DFT-PBEsol gives a two-dimensional crystal of HfSTe an a-axis lattice constant of 3.734 Å, an average nearest-neighbor distance of 2.639 Å, a distance between the outermost atomic planes of 3.209 Å, a minimum first-shell coordination distance d$_{min}$ of S of 2.520 Å and a maximum first-shell bond length around sulfur of 2.520 Å.